DFT results

[r2SCAN+U] FeV3P6O24 in R3: average Bader volume of Fe = 7.3 Å^3, average Bader volume of V = 6.1 Å^3, average Bader volume of P = 2.8 Å^3, average Bader volume of O = 15.5 Å^3
[r2SCAN+rVV10] K2ThCl6 in P21/c: electron DOS effective mass = 29 mₑ, 300 K effective density of conduction-band states NC = 3.9e+21 per cm³, energy separation between the two lowest conduction bands = 0.00 eV, mh* = 9.1 mₑ, mdh* = 15 mₑ, 300 K effective density of valence-band states NV = 1.4e+21 per cm³